Q: What does LDA give for K2ReF4Cl2 [#123] (remark: doubtful)?
A: The unit cell volume (9 atoms) is 157.7 Å³.

Q: What does PET-OMAD-S (machine-learned potential) give for TaReSi4 [P-1]?
A: The unit cell volume (6 atoms) is 81.33 Å³.

Task: estimate the rigid-ion Morse (force field) result for ZrGeO4 [#119] (remark: doubtful: it relaxed to a cell whose proportions differ from the given one's by over 8%).
Answer: unit cell volume 147.9 Å³ and number of atoms in the cell 12

Task: estimate the r2SCAN result for Cs2HfF6 [P-3m1].
Answer: unit cell volume (Z = 1) 175.8 Å³